Computed values

compound & space group & theory & result \\
\hline
orthorhombic Sr$_{2}$SnTe$_{4}$ & Ama2 & r2SCAN+rVV10 & 44 component of the elastic stiffness tensor in Voigt notation 14.4 GPa; 55 component of the elastic stiffness tensor in Voigt notation 11.0 GPa; 66 component of the elastic stiffness tensor in Voigt notation 11.6 GPa \\
cubic Ti$_{6}$InBi & Pm-3 & DFT-r2SCAN & 11 component of the elastic stiffness tensor in Voigt notation 221 GPa; 12 component of the elastic stiffness tensor in Voigt notation 51.7 GPa; 44 component of the elastic stiffness tensor in Voigt notation 48.8 GPa \\
monoclinic Sc$_{2}$Pd$_{2}$Zn$_{3}$ & C2/m & DFT-r2SCAN & 44 component of the elastic stiffness tensor in Voigt notation 61.1 GPa; 55 component of the elastic stiffness tensor in Voigt notation 46.1 GPa; 66 component of the elastic stiffness tensor in Voigt notation 21.9 GPa; 15 component of the elastic stiffness tensor in Voigt notation -5.1 GPa; 25 component of the elastic stiffness tensor in Voigt notation 4.3 GPa; 35 component of the elastic stiffness tensor in Voigt notation 16.9 GPa \\
TiVNi6 & P-6m2 & DFT-r2SCAN & 11 component of the elastic stiffness tensor in Voigt notation 381 GPa; 12 component of the elastic stiffness tensor in Voigt notation 158 GPa; 13 component of the elastic stiffness tensor in Voigt notation 128 GPa; 33 component of the elastic stiffness tensor in Voigt notation 416 GPa; 44 component of the elastic stiffness tensor in Voigt notation 71.0 GPa \\
MgHf2 & I4/mmm & DFT-r2SCAN & 11 component of the elastic stiffness tensor in Voigt notation 186 GPa; 12 component of the elastic stiffness tensor in Voigt notation 5.1 GPa; 13 component of the elastic stiffness tensor in Voigt notation 40.4 GPa; 33 component of the elastic stiffness tensor in Voigt notation 111 GPa; 44 component of the elastic stiffness tensor in Voigt notation 59.2 GPa; 66 component of the elastic stiffness tensor in Voigt notation 17.3 GPa \\
monoclinic KTbP$_{4}$O$_{12}$ & P2$_{1}$ & DFT-r2SCAN & 44 component of the elastic stiffness tensor in Voigt notation 32.5 GPa; 55 component of the elastic stiffness tensor in Voigt notation 55.5 GPa; 66 component of the elastic stiffness tensor in Voigt notation 43.9 GPa; 15 component of the elastic stiffness tensor in Voigt notation -8.7 GPa; 25 component of the elastic stiffness tensor in Voigt notation -13.5 GPa; 35 component of the elastic stiffness tensor in Voigt notation 2.3 GPa \\
tetragonal Ba$_{2}$Pd$_{4}$AgGa$_{3}$ & P-4m2 & DFT-r2SCAN & 11 component of the elastic stiffness tensor in Voigt notation 101 GPa; 12 component of the elastic stiffness tensor in Voigt notation 54.8 GPa; 13 component of the elastic stiffness tensor in Voigt notation 69.6 GPa; 33 component of the elastic stiffness tensor in Voigt notation 105 GPa; 44 component of the elastic stiffness tensor in Voigt notation 22.2 GPa; 66 component of the elastic stiffness tensor in Voigt notation 9.7 GPa \\
orthorhombic sodium triniobate & Ibam & DFT-r2SCAN & 44 component of the elastic stiffness tensor in Voigt notation 11.4 GPa; 55 component of the elastic stiffness tensor in Voigt notation 63.0 GPa; 66 component of the elastic stiffness tensor in Voigt notation 129 GPa \\
triclinic calcium pyrovanadate & P-1 & DFT-r2SCAN & 45 component of the elastic stiffness tensor in Voigt notation -4.4 GPa; 46 component of the elastic stiffness tensor in Voigt notation -3.6 GPa; 56 component of the elastic stiffness tensor in Voigt notation 0.0 GPa \\
orthorhombic Sn$_{2}$Se$_{3}$S & Pmn2$_{1}$ & r2SCAN+rVV10 & 11 component of the elastic stiffness tensor in Voigt notation 116 GPa; 12 component of the elastic stiffness tensor in Voigt notation 31.5 GPa; 13 component of the elastic stiffness tensor in Voigt notation 11.8 GPa; 22 component of the elastic stiffness tensor in Voigt notation 116 GPa; 23 component of the elastic stiffness tensor in Voigt notation 12.0 GPa; 33 component of the elastic stiffness tensor in Voigt notation 27.5 GPa \\
tetragonal YRhPd$_{2}$B & P4/mmm & DFT-r2SCAN & 11 component of the elastic stiffness tensor in Voigt notation 235 GPa; 12 component of the elastic stiffness tensor in Voigt notation 141 GPa; 13 component of the elastic stiffness tensor in Voigt notation 115 GPa; 33 component of the elastic stiffness tensor in Voigt notation 295 GPa; 44 component of the elastic stiffness tensor in Voigt notation 12.9 GPa; 66 component of the elastic stiffness tensor in Voigt notation 9.3 GPa \\
hexagonal BaCa$_{2}$Y$_{6}$O$_{12}$ & P-6 & DFT-r2SCAN & 11 component of the elastic stiffness tensor in Voigt notation 206 GPa; 12 component of the elastic stiffness tensor in Voigt notation 73.6 GPa; 13 component of the elastic stiffness tensor in Voigt notation 78.6 GPa; 33 component of the elastic stiffness tensor in Voigt notation 285 GPa; 44 component of the elastic stiffness tensor in Voigt notation 56.1 GPa \\
CoSeO3·H2O & P21/c & r2SCAN+U+rVV10 & 46 component of the elastic stiffness tensor in Voigt notation -4.1 GPa \\
orthorhombic La$_{2}$Y$_{3}$In & Cmmm & DFT-r2SCAN & 44 component of the elastic stiffness tensor in Voigt notation 38.2 GPa; 55 component of the elastic stiffness tensor in Voigt notation 32.7 GPa; 66 component of the elastic stiffness tensor in Voigt notation 11.3 GPa \\
CaCuP2O7 & P-1 & DFT-r2SCAN & 24 component of the elastic stiffness tensor in Voigt notation 7.5 GPa; 25 component of the elastic stiffness tensor in Voigt notation -1.3 GPa; 26 component of the elastic stiffness tensor in Voigt notation 23.9 GPa; 34 component of the elastic stiffness tensor in Voigt notation 4.2 GPa; 35 component of the elastic stiffness tensor in Voigt notation -15.3 GPa; 36 component of the elastic stiffness tensor in Voigt notation -6.9 GPa \\
rhombohedral K$_{4}$NiAs$_{2}$ & R-3m & r2SCAN+rVV10 & 11 component of the elastic stiffness tensor in Voigt notation 32.2 GPa; 12 component of the elastic stiffness tensor in Voigt notation 11.9 GPa; 13 component of the elastic stiffness tensor in Voigt notation 8.5 GPa; 33 component of the elastic stiffness tensor in Voigt notation 43.5 GPa; 44 component of the elastic stiffness tensor in Voigt notation 5.0 GPa; 14 component of the elastic stiffness tensor in Voigt notation 1.1 GPa \\
trigonal Ba$_{6}$PdPt & P-31c & DFT-r2SCAN & 11 component of the elastic stiffness tensor in Voigt notation 24.3 GPa; 12 component of the elastic stiffness tensor in Voigt notation 8.5 GPa; 13 component of the elastic stiffness tensor in Voigt notation 7.5 GPa; 33 component of the elastic stiffness tensor in Voigt notation 31.1 GPa; 44 component of the elastic stiffness tensor in Voigt notation 6.5 GPa; 15 component of the elastic stiffness tensor in Voigt notation -0.2 GPa \\
triclinic LiWF$_{6}$ & P-1 & r2SCAN+U & 11 component of the elastic stiffness tensor in Voigt notation 37.1 GPa; 12 component of the elastic stiffness tensor in Voigt notation -6.9 GPa; 13 component of the elastic stiffness tensor in Voigt notation 13.9 GPa; 22 component of the elastic stiffness tensor in Voigt notation 32.2 GPa; 23 component of the elastic stiffness tensor in Voigt notation 13.2 GPa; 33 component of the elastic stiffness tensor in Voigt notation 62.5 GPa \\
orthorhombic Cu$_{4}$Zn$_{3}$ & Immm & DFT-r2SCAN & 11 component of the elastic stiffness tensor in Voigt notation 208 GPa; 12 component of the elastic stiffness tensor in Voigt notation 132 GPa; 13 component of the elastic stiffness tensor in Voigt notation 75.2 GPa; 22 component of the elastic stiffness tensor in Voigt notation 147 GPa; 23 component of the elastic stiffness tensor in Voigt notation 135 GPa; 33 component of the elastic stiffness tensor in Voigt notation 203 GPa \\
scheelite-type lanthanum arsenate & - & DFT-r2SCAN & 11 component of the elastic stiffness tensor in Voigt notation 214 GPa; 12 component of the elastic stiffness tensor in Voigt notation 118 GPa; 13 component of the elastic stiffness tensor in Voigt notation 98.0 GPa; 33 component of the elastic stiffness tensor in Voigt notation 188 GPa; 44 component of the elastic stiffness tensor in Voigt notation 55.4 GPa; 66 component of the elastic stiffness tensor in Voigt notation 64.0 GPa \\
Ba3Si4P6 & P21/m & DFT-r2SCAN & 11 component of the elastic stiffness tensor in Voigt notation 125 GPa; 12 component of the elastic stiffness tensor in Voigt notation 19.7 GPa; 13 component of the elastic stiffness tensor in Voigt notation 42.9 GPa; 22 component of the elastic stiffness tensor in Voigt notation 83.2 GPa; 23 component of the elastic stiffness tensor in Voigt notation 31.9 GPa; 33 component of the elastic stiffness tensor in Voigt notation 113 GPa \\
Ti4C2As & Cmcm & DFT-r2SCAN & 11 component of the elastic stiffness tensor in Voigt notation 366 GPa; 12 component of the elastic stiffness tensor in Voigt notation 113 GPa; 13 component of the elastic stiffness tensor in Voigt notation 106 GPa; 22 component of the elastic stiffness tensor in Voigt notation 287 GPa; 23 component of the elastic stiffness tensor in Voigt notation 149 GPa; 33 component of the elastic stiffness tensor in Voigt notation 318 GPa \\
monoclinic sodium hexafluorozirconate & P2$_{1}$/c & DFT-r2SCAN & 44 component of the elastic stiffness tensor in Voigt notation 23.7 GPa; 55 component of the elastic stiffness tensor in Voigt notation 13.7 GPa; 66 component of the elastic stiffness tensor in Voigt notation 24.3 GPa; 15 component of the elastic stiffness tensor in Voigt notation 1.0 GPa; 25 component of the elastic stiffness tensor in Voigt notation 4.4 GPa; 35 component of the elastic stiffness tensor in Voigt notation 5.1 GPa \\
double perovskite Ca2CoReO6 & - & r2SCAN+U & 11 component of the elastic stiffness tensor in Voigt notation 225 GPa; 12 component of the elastic stiffness tensor in Voigt notation 113 GPa; 13 component of the elastic stiffness tensor in Voigt notation 104 GPa; 22 component of the elastic stiffness tensor in Voigt notation 231 GPa; 23 component of the elastic stiffness tensor in Voigt notation 116 GPa; 33 component of the elastic stiffness tensor in Voigt notation 244 GPa \\